When Th2NBiO in P3m1 is calculated with GGA-PBEsol, the unit cell volume is 107.4 Å³ and the number of atoms in the cell is 5.

We ran r2SCAN+rVV10 on WRh3As5 in P21 and found that its unit cell volume (Z = 8) is 1176 Å³ and its volume per atom is 16.34 Å³.

We ran OFR2 on B19 PdTi and found that its cell volume is 60.77 Å³, its number of formula units Z is 2 and its volume per atom is 15.19 Å³.

When NbLuS3O in C2 is calculated with r²SCAN, the volume of the conventional unit cell is 480.6 Å³ and the number of atoms in the cell is 24.

When D023 zirconium trialuminide is calculated with r²SCAN, the unit cell volume is 275.7 Å³ and the number of atoms in the cell is 16.

When Ti4Rh intermetallic in R-3m is calculated with optB86b-vdW, the unit-cell volume (hexagonal axes) is 234.6 Å³, the number of formula units Z is 3 and the volume per atom is 15.64 Å³.

When Ag3CoF6 in Immm is calculated with r2SCAN+U, the unit cell volume is 279.8 Å³, the number of atoms in the cell is 20 and the volume per atom is 13.99 Å³.

We ran GGA-PBEsol on SnCu2BeSe2S2 in C2 and found that its cell volume V (Z = 2) is 311.5 Å³.

When Nb2AsP in Cm is calculated with PET-OMAD-S (machine-learned potential), the conventional cell volume is 262.1 Å³, the number of formula units Z is 4 and the volume per atom is 16.38 Å³.

When silver plumbite in C2/c is calculated with r²SCAN, the unit cell volume is 354.2 Å³ and the number of formula units Z is 4.

We ran GGA-PBEsol on Y3GeC in Pm-3m and found that its unit-cell volume is 108.0 Å³, its number of atoms in the cell is 5 and its volume per atom is 21.61 Å³.

When KNaN2Cl in C2/m is calculated with vdW-DF3-opt2, the unit cell volume (Z = 4) is 393.4 Å³.

When tetragonal iron hemiboride in I4/mcm is calculated with PET-OMat-S (machine-learned potential), the unit cell volume (Z = 4) is 108.3 Å³ and the volume per atom is 9.028 Å³.

When Rb2SnMg2Te4 in C2/m is calculated with MS1, the unit-cell volume (18 atoms) is 668.9 Å³.

We ran r2SCAN+rVV10 on SnTiSSe3 in Pm and found that its unit cell volume (6 atoms) is 143.2 Å³ and its volume per atom is 23.86 Å³.

When Zn4Se3Te in P3m1 is calculated with Stillinger-Weber (force field), the unit cell volume (8 atoms) is 194.4 Å³.

When B1 calcium monosulfide is calculated with PBE+D3, the unit cell volume is 178.9 Å³, the number of atoms in the cell is 8 and the volume per atom is 22.36 Å³.

When Mn4CoIr3 in I4/mmm is calculated with LDA, the cell volume V is 201.0 Å³ and the number of formula units Z is 2.

We ran GGA-PBE on tungstic oxide in Pm-3m and found that its unit cell volume (Z = 1) is 56.07 Å³.

We ran r²SCAN on Mg3Zn4Te7 (magnesium zinc telluride) in Cm and found that its unit cell volume is 861.1 Å³, its number of atoms in the cell is 28 and its volume per atom is 30.75 Å³.

When rock-salt boron nitride is calculated with r²SCAN, the conventional cell volume is 42.56 Å³, the number of formula units Z is 4 and the volume per atom is 5.320 Å³.

We ran r2SCAN+rVV10 on TaPtTe5 (tantalum platinum telluride) in Cmcm and found that its unit cell volume (Z = 4) is 790.2 Å³.

When HfAuCuIn intermetallic in F-43m is calculated with r²SCAN, the conventional cell volume (Z = 4) is 282.5 Å³.

We ran r2SCAN+rVV10 on CuLaSrSeS2 in Cmcm and found that its volume of the conventional unit cell is 594.2 Å³, its number of formula units Z is 4 and its volume per atom is 24.76 Å³.

We ran PET-OMat-S (machine-learned potential) on Nb3B2 in P4/mbm and found that its unit cell volume is 128.8 Å³, its number of atoms in the cell is 10 and its volume per atom is 12.88 Å³.

We ran HSE06+D3 on scandium trichloride in R-3 and found that its conventional cell volume (hexagonal axes) is 601.9 Å³ and its number of formula units Z is 6.

When CaHfAu2 intermetallic in P4/mmm is calculated with AM05, the conventional cell volume (Z = 1) is 84.01 Å³.

We ran HSE06 on zinc-blende aluminium nitride and found that its unit cell volume is 83.20 Å³, its number of formula units Z is 4 and its volume per atom is 10.40 Å³.

We ran r2SCAN0 on AlB2-type chromium diboride in P6/mmm and found that its cell volume V (Z = 1) is 23.85 Å³.

When iron diiodide in P4_2/nmc is calculated with r2SCAN+rVV10, the volume of the unit cell is 216.2 Å³ and the number of formula units Z is 2.

We ran PET-OMat-S (machine-learned potential) on Al4GaInP2Sb4 in Cm and found that its volume of the unit cell (Z = 2) is 664.2 Å³.

When zirconium orthogermanate in C2/m is calculated with PET-OMat-S+D3(BJ) (machine-learned potential), the volume of the unit cell (Z = 4) is 315.9 Å³.